When BaCaZn2Ga2 (P-3m1) is calculated with DFT (r2SCAN), the 4p orbital population per Ga atom (occupied states) is 3.4 and the occupied Ga 4p band center relative to the Fermi level is -1.70 eV.

We ran DFT (r2SCAN) on HfAu4Al2 intermetallic (R-3m) and found that its 5d orbital population per Hf atom (occupied states) is 3.1, its occupied Hf 5d band center relative to the Fermi level is -2.88 eV, its 5d orbital population per Au atom (occupied states) is 9.6, its occupied Au 5d band center relative to the Fermi level is -5.27 eV, its 3p orbital population per Al atom (occupied states) is 2.6 and its occupied Al 3p band center relative to the Fermi level is -3.88 eV.

When EuHgGeSe4 (Ama2) is calculated with r2SCAN+rVV10, the 5d orbital population per Eu atom (occupied states) is 1.3, the 4f orbital population per Eu atom (occupied states) is 6.9, the mean energy of the filled europium 4f states measured from the valence band edge is -0.07 eV, the 5d orbital population per Hg atom (occupied states) is 9.9, the mean energy of the filled mercury 5d states measured from the valence band edge is -7.67 eV and the 4s orbital population per Ge atom (occupied states) is 1.3.

When Hf2TaNi9 (P4/mmm) is calculated with DFT (r2SCAN), the 5d orbital population per Hf atom (occupied states) is 3.2, the occupied Hf 5d band center relative to the Fermi level is -4.11 eV, the 5d orbital population per Ta atom (occupied states) is 4.1, the occupied Ta 5d band center relative to the Fermi level is -4.19 eV, the 3d orbital population per Ni atom (occupied states) is 8.8 and the occupied Ni 3d band center relative to the Fermi level is -2.96 eV.